tetragonal calcium magnesium silicide (CaMgSi) (space group P4/nmm, No. 129); PET-OMAD-S (machine-learned potential); shear modulus (Hill average) 37.76 GPa; Young's modulus (Hill average) 89.99 GPa; elastic constant C11 106.3 GPa; elastic constant C12 9.75 GPa; elastic constant C13 28.44 GPa; elastic constant C33 91.96 GPa